r2SCAN (on a learned potential's structures, which DFT didn't relax again where its forces were small, with any size correction from that potential's own relaxations) gives CaV2O6 (C2/m) an interstitial H migration barrier along the lowest-energy path of 0.33 eV.